Computed values

Sr₂BN₂F in Pnma / r2SCAN / isochoric heat capacity (50 K) 25.2 J/(mol K) / isochoric heat capacity (100 K) 63.6 J/(mol K) / isochoric heat capacity (200 K) 101.4 J/(mol K) / isochoric heat capacity (298 K) 116.4 J/(mol K) / isochoric heat capacity (600 K) 135.0 J/(mol K) / isochoric heat capacity (1000 K) 142.8 J/(mol K)